Simulation summary

Calculations on tetragonal IrV with DFT (r2SCAN) yield a G of 137 GPa, a modulus of elasticity of 352 GPa, a Poisson's ratio ν of 0.29, a density of 14.7 g/cm3, a bulk modulus −V(∂P/∂V) of 275 GPa and an A^U of 0.76.